La6Ir2AuTe3 [C2/m] / r²SCAN+rVV10 / density of states at the Fermi energy 0.70 per eV per atom
NaAlP2O7 [P21/c] / r2SCAN / m_e* (5° from [100]) 0.49 m_0 / electron mass transverse to that direction 0.52 m_0
BiAsO4 [P21/c] / r2SCAN / ω_LO,max 899 1/cm
MnAu3 [I4/mmm] / r2SCAN / partial DOS of Mn 3d states at E_F per eV and Mn atom 0.21 / partial DOS of Au 5d states at E_F per eV and Au atom 0.065
Mg2PN3 [Cmc21], under biaxial strain of -1% in the (100) plane / r2SCAN / calculated direct band gap 5.056 eV
LiCaTeI [R3m] / LDA (remark: without LO-TO splitting) / highest-frequency Γ mode without LO–TO splitting 342 1/cm
NbB2(0001) surface [P-3m1] / PBEsol / E_surf 0.81 J/m2
β-Ni2P2O7 / r²SCAN+DMFT at 600 K with no U on the anions / photon energy at α = 5 × 10⁴ cm⁻¹ for an insulator in DMFT 6.0 eV / DMFT-calculated solar absorptivity at a film thickness of 200 nm 0.0 % / DMFT absorption coefficient at 633 nm 0.0 per μm / 633 nm optical reflectivity within DMFT 7 % / paramagnetic band gap in the DMFT optical calculation 5.4 eV